Calculated properties

AgAlO$_2$(10-10)/rhombohedral MoS$_2$(0001) junction; r2SCAN+rVV10; work of separation (WoS) 0.43 J m⁻²; minimum interfacial distance 2.95 Å; dipole potential step across the interface -0.02 eV
Pr2Sn2O7 (Fd-3m); hybrid DFT (HSE06) (remark: 4f levels left out); computed E$_g$^dir 4.38 eV; computed electronic band gap E$_g$ with SOC included 4.37 eV; computed direct band gap with SOC 4.37 eV
Ta2Ru5Rh (Pbam); DFT (r2SCAN); density of electronic states at ε$_F$ 0.99 per eV per atom
HgTiO3 (R-3c); DFT (r2SCAN) (remark: has imaginary modes); largest imaginary phonon frequency -160 cm-1; maximum phonon wavenumber 759 cm-1
half-Heusler TiPtSn (110) surface (F-43m), terminated by TiPtSn over TiPtSn; DFT (r2SCAN); Ti surface-atom displacement along the outward normal, referenced to the slab center -0.15 Å; Pt surface-atom displacement along the outward normal, referenced to the slab center -0.16 Å; Sn surface-atom displacement along the outward normal, referenced to the slab center 0.26 Å
Mg$_3$(TeO$_3$)$_2$Br$_2$ (C2/m); r2SCAN+rVV10 (remark: elastically unstable); elastic constant C$_{11}$ 116 GPa; elastic constant C$_{12}$ 26.5 GPa; elastic constant C$_{13}$ 31.9 GPa; elastic constant C$_{22}$ 159 GPa; elastic constant C$_{23}$ 11.0 GPa; elastic constant C$_{33}$ 31.2 GPa
Cu$_2$WSe$_4$ (P-42m); r2SCAN+rVV10; nearest-neighbour bond length d(W–Se) 2.36 Å; nearest-neighbour bond length d(Cu–Se) 2.41 Å
double perovskite Ba$_2$ScNbO$_6$; DFT (r2SCAN); computed dE_g/d ln V -2.24 eV; pressure coefficient of the energy gap (dE_g/dp) 14.0 meV per GPa; computed direct-gap volume deformation potential a$_V$ -2.24 eV
hexagonal Gd$_2$O$_3$; PBEsol+U; largest on-site spin moment 6.848 Bohr magnetons
clinopyroxene NaGe$_2$VO$_6$; r2SCAN+U; elastic constant C$_{11}$ 200 GPa; elastic constant C$_{12}$ 74.7 GPa; elastic constant C$_{13}$ 51.7 GPa; elastic constant C$_{22}$ 166 GPa; elastic constant C$_{23}$ 56.1 GPa; elastic constant C$_{33}$ 216 GPa
La$_8$NiRuRh$_2$ (P2/m); DFT (r2SCAN); N_5d(E$_F$) of La in states/(eV·La atom) 0.96; N_4f(E$_F$) of La in states/(eV·La atom) 0.090; N_3d(E$_F$) of Ni in states/(eV·Ni atom) 0.23; N_4d(E$_F$) of Ru in states/(eV·Ru atom) 0.16; N_4d(E$_F$) of Rh in states/(eV·Rh atom) 0.14
Zn6Al (P4/nbm); DFT (r2SCAN); heat of formation 0.12 eV atom⁻¹